First-principles data

Gd2CdSe4 (Fd-3m) by r²SCAN => unit-cell volume (56 atoms) 1652 Å³
S2O3Cl4 (P-1) by r2SCAN+D4 => cell volume V (Z = 2) 375.1 Å³
In2GaAlO6 (P-6m2) by PBEsol+D3(BJ)-ATM => cell volume V (10 atoms) 111.0 Å³
RbMoBr6 (R-3m) by PET-OMat-S (machine-learned potential) => conventional cell volume (hexagonal axes, Z = 3) 860.4 Å³
RhCo3Ni2Al6 (C2/m) by r²SCAN (remark: doubtful) => unit-cell volume (Z = 2) 286.4 Å³
BeHgS2 (P-4m2) by r²SCAN => cell volume (4 atoms) 78.23 Å³
Mg3CuAu2In3 (P-62m) by r²SCAN => unit cell volume 172.8 Å³, number of atoms in the cell 9, volume per atom 19.20 Å³
V6MoSi (Pm-3) by PBEsol => conventional cell volume 105.8 Å³, number of formula units Z 1